Computed values

When Li2SnBr4 (C2/m) is calculated with r2SCAN, the r2SCAN gap without the coupling is 2.62 eV.

When Mg6RhPt2 (P-3m1) is calculated with r2SCAN, the volume is 16.8 Å³/atom.

We ran r2SCAN on AlSiC2 (P-4m2) and found that its bulk modulus is 184 GPa.

We ran r2SCAN on ScCo2CP (Cmcm) and found that its band centre from the Fermi level (filled shells, P 3p) is -5.55 eV.

When Mo2CoPt (Pmmm) is calculated with r2SCAN, the sizes of spin moments (with spin-orbit coupling, Co) is 1.58 μB.

We ran r²SCAN+rVV10 on C22H34Al2N2 (P-1) and found that its electrons per atom (filled shells, C 2p) is 3.1 and its band centre from the valence band top (filled shells, C 2p) is -3.98 eV.

When Bi_Si in ordered ZnSn0.5Si0.5N2 (Pmn21) (1 in every 4 substituted) is calculated with PBEsol, the net spin moment of the cell is 0.926 μB and the largest spin moment on one atom is 0.156 μB.

We ran r2SCAN on In2Al (C2/c) and found that its width of hyperbolic range is 0.00 eV and its mean interband ε2 from 800 to 2500 nm is 87.

We ran r2SCAN on Th7Os3 (P63mc) and found that its energy of formation is -0.35 eV/atom.

When LiTlTeS3 (Cmcm) is calculated with r2SCAN, the reflectance (450 nm) is 46 %, the reflectance (550 nm) is 43 %, the reflectance (633 nm) is 39 % and the reflectance (650 nm) is 38 %.

We ran r2SCAN on amorphous Fe0.75W0.07P0.18 alloy (remark: a learned potential made the glass; this method failed its lab check) and found that its vibrational thermal conductivity at 300 K is 0.76 W/(m K).

When the (100) surface of FeSnF4 (P-1) (ending in F over Fe, from the bulk band edges) is calculated with r²SCAN+U, the surface electron affinity is 2.84 eV.

When AgTa2F12 (P-1) is calculated with r²SCAN+rVV10 and HSE06, the strongest infrared line is 581 cm-1, the strongest infrared line's intensity is 879 km/mol, the total infrared intensity is 4384 km/mol and the highest polar longitudinal frequency is 740 cm-1.

We ran HSE06 on C_i in a-O-Sr-Ti (20 at.% Sr and 20 at.% Ti, balance O) (remark: this method missed its lab check; a learned potential made the glass; only 3 of 6 sites gave a value) and found that its standard deviation over sites of the vertical level above valence band (charge +3 to +2) is 0.20 eV and its standard deviation over sites of the vertical level above valence band (charge 0 to -1) is 0.03 eV.

We ran PBEsol on W3V2C5 (P-6m2) and found that its density of states within about 0.2 eV of the Fermi level is 0.533 states/eV per atom, its shear modulus (Hill average) is 220.4 GPa, its Young's modulus (Hill average) is 549.0 GPa, its elastic constant C11 is 624.6 GPa, its elastic constant C12 is 227.3 GPa and its elastic constant C13 is 171.8 GPa.

When NaCeP2S6 (P-1) is calculated with r²SCAN shifted to the HSE06 gap, the refractive index at 589 nm (at 47° from b) is 2.03, the refractive index at 589 nm (at 40° from a) is 2.10 and the refractive index at 589 nm (at 34° from c) is 2.19.